TaNiGa (space group Cmcm) | DFT-PBEsol | unit-cell volume (Z = 4) 167.7 Å³ | volume per atom 13.98 Å³
C14 HfFe$_2$ (space group P6$_3$/mmc) | DFT-PBE | unit-cell volume (Z = 4) 169.5 Å³
Mg4RhAu (space group P4/mmm) | SCAN+rVV10 | unit-cell volume 103.1 Å³ | number of formula units Z 1
Pb$_2$InSbO$_6$ (space group P4/mmm) | DFT-PBEsol | unit-cell volume (Z = 1) 137.8 Å³